Computed values

r2SCAN predicts that AgAsS2 (space group R-3) (at 300 K) has a phonon thermal conductivity of 0.64 W m⁻¹ K⁻¹, a monoisotopic lattice thermal conductivity of 0.64 W m⁻¹ K⁻¹, a phonon thermal conductivity for a grain size of 100 nm of 0.49 W m⁻¹ K⁻¹, a lattice thermal diffusivity of 0.37 mm²/s, an isochoric volumetric heat capacity of 1.74 MJ/(m³ K) and a mode-heat-capacity-weighted average anharmonic linewidth as a percentage of frequency of 5.8.